Simulation summary

- HfH2S [R3m], at 600 K: r²SCAN median mean free path (MFP) of heat-conducting phonons 36 nm, median group velocity vg of the heat carriers 3.0 km s⁻¹, median relaxation time of heat-carrying phonons 10 ps
- Mo2Te3Se [P3m1], at 300 K: r2SCAN+rVV10 percentage ratio of third-order to harmonic forces under classical thermal sampling 13, percentage share of four-phonon interactions in the scattering of heat-conducting phonons 3, percentage of κ_lat carried by phonon coherences 0.00
- triclinic NbV6W2 [P-1, No. 2]: r²SCAN dNN(V–V) 2.57 Å, shortest V–W bond length 2.61 Å, shortest Nb–V bond length 2.65 Å
- monoclinic Ca5Zn2 [C2/c, No. 15]: r²SCAN principal EFG component Vzz at the Zn site -2.07 ×10²¹ V/m², absolute value of the nuclear quadrupole coupling constant of zinc 6.10 MHz, frequency of the uppermost Zn NQR line 1.65 MHz